With r²SCAN, we obtain for Nb2CrFe in P4/mmm, #123 a ΔHf of 0.10 eV/atom.
With r²SCAN+rVV10, we obtain for a random alloy of Sc2Te2.688Se0.312 in Fddd a ΔHf of -1.49 eV/atom.
Calculations on Na2SrGeS4 in R3c, #161 with B3LYP yield a ΔHf of -1.37 eV/atom.
Calculations on Sr3GeO5 in I4/mcm with r²SCAN0 yield a ΔHf of -2.78 eV/atom.
With MS0, we obtain for Si4CN3 in Cmmm, #65 a ΔHf of 0.56 eV/atom.
With r²SCAN, we obtain for V6AuAs in Pm-3 a ΔHf of -0.29 eV/atom.
With r²SCAN, we obtain for Ra3MgTa2O9 in P-3m1 a ΔHf of -3.21 eV/atom.
With r²SCAN, we obtain for CuTi2Se4 in Fd-3m a ΔHf of -1.11 eV/atom.
Calculations on KCdCrCl6 in P-31c, #163 with r²SCAN+U+rVV10 yield a ΔHf of -1.58 eV/atom.
Calculations on D022 NbAl3 in I4/mmm, #139 with r²SCAN-L yield a ΔHf of -0.47 eV/atom.
Calculations on Rb(O2)3 in C2/c, #15 with r²SCAN yield a ΔHf of -0.43 eV/atom.
Calculations on Ag2MnSbS4 in Pmn21 with r²SCAN yield a ΔHf of -0.36 eV/atom.
With optB88-vdW, we obtain for AuPd2In2 in I4mm, #107 (remark: doubtful: it includes the strain energy of another functional's geometry) a ΔHf of -0.18 eV/atom.
With MS1, we obtain for Cd3PbTe4 in Pm-3m, #221 a ΔHf of -0.27 eV/atom.
Calculations on BaSr3Zn in Pm-3m, #221 with r²SCAN yield a ΔHf of -0.04 eV/atom.
Calculations on Mo3Rh in Immm, #71 with r²SCAN yield a ΔHf of 0.10 eV/atom.
With LDA, we obtain for Al4Sb3As in Pm-3m a ΔHf of -0.02 eV/atom.
Calculations on Ba3Mn2Ta2O12 in Pn-3m, #224 with r²SCAN+U yield a ΔHf of -2.82 eV/atom.
With HSE, we obtain for Ca3ZnAl3Ga2 in P-62m, #189 (remark: doubtful: it includes the strain energy of another functional's geometry) a ΔHf of -0.36 eV/atom.
Calculations on SrCaInN in Cmcm, #63 with optB88-vdW (remark: doubtful: it includes the strain energy of another functional's geometry) yield a ΔHf of -0.81 eV/atom.
With r²SCAN+U+rVV10, we obtain for TlCoSbCl6 in P312, #149 a ΔHf of -1.01 eV/atom.
With r²SCAN, we obtain for Mg3HfNi8 in R3m, #160 a ΔHf of -0.27 eV/atom.
With optB88-vdW, we obtain for In3Ga3Sb5P in Cm (remark: doubtful: it includes the strain energy of another functional's geometry) a ΔHf of -0.09 eV/atom.
Calculations on GaSbO4 in P21212 with r²SCAN+rVV10 yield a ΔHf of -1.86 eV/atom.
With r²SCAN, we obtain for Sc4MgGa3 in R-3m, #166 a ΔHf of -0.54 eV/atom.
Calculations on Ca4MgAg in F-43m, #216 with r²SCAN yield a ΔHf of -0.15 eV/atom.
With r²SCAN+rVV10, we obtain for YSb3Se6 in P2_1/m, #11 a ΔHf of -0.75 eV/atom.
With r²SCAN+rVV10, we obtain for Cs3Ag3Ta2S8 in C2, #5 a ΔHf of -1.09 eV/atom.
With r²SCAN+rVV10, we obtain for Be2C in Fm-3m, #225 a ΔHf of -0.30 eV/atom. As measured, it has a formation enthalpy of -117.2 kJ/mol (298 K).
Calculations on TaW2In in P4/nmm, #129 with r²SCAN+rVV10 yield a ΔHf of 0.12 eV/atom.
Calculations on SrMgCu2 in R3m, #160 with r²SCAN yield a ΔHf of -0.01 eV/atom.
Calculations on Zr4C2NO in R-3m, #166 with r²SCAN yield a ΔHf of -1.80 eV/atom.